r2SCAN+rVV10 gives C6ON4 in P21/c an electron mass (at 4° from [10−1]) of 2.1 m_e, an electron mass (at 19° from [101]) of 4.8 m_e and an electron mass (along b) of 7.8 m_e.